Crystal & Functional & Remark & Inverse interfacial capacitance density in the optical limit [m²/F] & Added EOT (electronic response only) [Å] \\
\hline
orthorhombic ScAlN2 (010) on a fcc Rh (100) substrate & r²SCAN+rVV10 & an idealized interface; this method failed its lab check & -1.4 & -0.5 \\
cubic CaF2 (110) on an α-Al (110) substrate & r²SCAN+rVV10 & an idealized interface; this method failed its lab check & 1.0 & 0.4 \\
tetragonal ZrO2 (001) on a hexagonal Co (10-10) substrate & r²SCAN+rVV10 & an idealized interface; this method failed its lab check & -0.3 & -0.1 \\
hexagonal BN (0001) on a cubic HfN (100) substrate & r²SCAN+rVV10 & an idealized interface; this method failed its lab check & -2.5 & -0.8 \\
SiO2 (101) [P4_12_12] on a ML MoSe2 substrate & r²SCAN+rVV10 & an idealized interface; this method failed its lab check & -1.6 & -0.6 \\